When CaSi2O5 (P-1) (at 300 K) is calculated with DFT-r2SCAN, the cubic forces at classical thermal displacements percent of harmonic is 12, the four phonon percent of heat carrying phonons scattering is 5 and the tunnelling percent of conductivity is 11.